## K2Se3Te (space group P21/c, #14)
r2SCAN+rVV10 results
conventional cell volume: 831.6 Å³
number of formula units Z: 4

## AsGaInSb (space group Cm, #8)
SevenNet-l3i5 (machine-learned potential) results
unit cell volume: 477.2 Å³
number of atoms in the cell: 16

## BaCCsFO3 (space group P-6m2, #187)
SevenNet-l3i5 (machine-learned potential) results
conventional cell volume (Z = 1): 144.6 Å³

## Ba3O7Ti2 (space group Fmm2, #42)
r2SCAN+D3(BJ)+SOC results
unit cell volume (48 atoms): 681.7 Å³
volume per atom: 14.20 Å³

## Ca2O4V (space group I4/mmm, #139)
MACE-MPA-0 (machine-learned potential) results
volume of the conventional unit cell (14 atoms): 174.3 Å³
volume per atom: 12.45 Å³

## SnO(SO4) (space group Pnma)
DFT-HSE06 results
cell volume V (Z = 4): 368.2 Å³

## HfS3 (space group Cmcm, #63)
HSE06+D3 results
unit cell volume (16 atoms): 335.2 Å³

## AsBMgO5 (space group P3121, #152)
DFT-r2SCAN results
volume of the conventional unit cell (24 atoms): 246.8 Å³
volume per atom: 10.28 Å³